Calculated properties

| formula | symmetry | method | result |
|---|---|---|---|
| PdLa2CaO6 | P2_1/c | r2SCAN meta-GGA | field gradient Vzz (Ca) -0.55 ×10²¹ V/m²; field gradient's asymmetry (Ca) 0.54; quadrupole coupling size (Ca) 0.539 MHz; highest NQR line (Ca) 0.112 MHz; field gradient Vzz (La) -12.6 ×10²¹ V/m²; field gradient's asymmetry (La) 0.23 |
| Zr3Fe4Ge2Si2 | Immm | r2SCAN meta-GGA | field gradient Vzz (Si) -2.56 ×10²¹ V/m²; field gradient's asymmetry (Si) 0.02 |
| K6SbO5Br | F-43m | r²SCAN+rVV10 | field gradient Vzz (K) 4.74 ×10²¹ V/m²; field gradient's asymmetry (K) 0.03; quadrupole coupling size (K) 6.92 MHz; highest NQR line (K) 3.46 MHz; field gradient Vzz (Sb) 0.00 ×10²¹ V/m²; field gradient Vzz (Br) 0.00 ×10²¹ V/m² |
| Sc5ZrZn3 | P63/mcm | r2SCAN meta-GGA | field gradient Vzz (Zr) -5.15 ×10²¹ V/m²; field gradient's asymmetry (Zr) 0.06; quadrupole coupling size (Zr) 21.9 MHz; highest NQR line (Zr) 6.57 MHz; field gradient Vzz (Zn) -0.53 ×10²¹ V/m²; field gradient's asymmetry (Zn) 0.22 |
| RhCoLa2Ge4 | Amm2 | r2SCAN meta-GGA | field gradient Vzz (Co) -1.44 ×10²¹ V/m²; field gradient's asymmetry (Co) 0.62; quadrupole coupling size (Co) 14.6 MHz; highest NQR line (Co) 3.00 MHz; field gradient Vzz (Rh) -3.73 ×10²¹ V/m²; field gradient's asymmetry (Rh) 0.22 |
| Mg6CaSr2 | P6/mmm | r2SCAN meta-GGA | field gradient Vzz (Sr) 3.01 ×10²¹ V/m²; field gradient's asymmetry (Sr) 0.00; quadrupole coupling size (Sr) 22.2 MHz; highest NQR line (Sr) 3.70 MHz; field gradient Vzz (Ca) -0.92 ×10²¹ V/m²; field gradient's asymmetry (Ca) 0.00 |
| Ga4Mg8Ca | I4/mmm | r2SCAN meta-GGA | field gradient Vzz (Ca) -1.17 ×10²¹ V/m²; field gradient's asymmetry (Ca) 0.00; quadrupole coupling size (Ca) 1.15 MHz; highest NQR line (Ca) 0.247 MHz; field gradient Vzz (Ga) 3.72 ×10²¹ V/m²; field gradient's asymmetry (Ga) 0.35 |
| Al2Ba4NaB8O18Br3 | P4_2nm | r2SCAN meta-GGA | field gradient Vzz (Na) -1.38 ×10²¹ V/m²; field gradient's asymmetry (Na) 0.10; quadrupole coupling size (Na) 3.48 MHz; highest NQR line (Na) 1.74 MHz; field gradient Vzz (Ba) 8.71 ×10²¹ V/m²; field gradient's asymmetry (Ba) 0.97 |
| Ga2ZnAuRh4 | P4/mmm | r2SCAN meta-GGA | field gradient Vzz (Rh) -1.72 ×10²¹ V/m²; field gradient's asymmetry (Rh) 0.39; field gradient Vzz (Zn) -0.14 ×10²¹ V/m²; field gradient's asymmetry (Zn) 0.00; quadrupole coupling size (Zn) 0.408 MHz; highest NQR line (Zn) 0.122 MHz |
| LiCu2BP2O10H2 | C2/c | r²SCAN+U | field gradient Vzz (Li) 0.11 ×10²¹ V/m²; field gradient's asymmetry (Li) 0.82; quadrupole coupling size (Li) 0.106 MHz; highest NQR line (Li) 0.059 MHz; field gradient Vzz (Cu) -18.5 ×10²¹ V/m²; field gradient's asymmetry (Cu) 0.30 |
| Ir2Ca8Sr | C2/m | r2SCAN meta-GGA | field gradient Vzz (Sr) -1.15 ×10²¹ V/m²; field gradient's asymmetry (Sr) 0.92; quadrupole coupling size (Sr) 8.46 MHz; highest NQR line (Sr) 1.31 MHz |
| Zr4CBi2N | P-3m1 | r2SCAN meta-GGA | field gradient Vzz (N) -0.55 ×10²¹ V/m²; field gradient's asymmetry (N) 0.00; quadrupole coupling size (N) 0.274 MHz; highest NQR line (N) 0.205 MHz |
| Rh6Cr5Si | Immm | r2SCAN meta-GGA | field gradient Vzz (Si) 0.96 ×10²¹ V/m²; field gradient's asymmetry (Si) 0.02 |
| Zr4MgSe8 | C2/m | r2SCAN meta-GGA | field gradient Vzz (Mg) -0.66 ×10²¹ V/m²; field gradient's asymmetry (Mg) 0.04; quadrupole coupling size (Mg) 3.16 MHz; highest NQR line (Mg) 0.949 MHz |
| RhCoLaGe2 | I-4m2 | r2SCAN meta-GGA | field gradient Vzz (La) -6.31 ×10²¹ V/m²; field gradient's asymmetry (La) 0.05; quadrupole coupling size (La) 31.4 MHz; highest NQR line (La) 6.73 MHz; field gradient Vzz (Co) -0.69 ×10²¹ V/m²; field gradient's asymmetry (Co) 0.33 |
| Ga2SnBi2 | P4/mbm | r²SCAN+rVV10 | field gradient Vzz (Bi) 26.5 ×10²¹ V/m²; field gradient's asymmetry (Bi) 0.75; quadrupole coupling size (Bi) 270 MHz; highest NQR line (Bi) 42.9 MHz |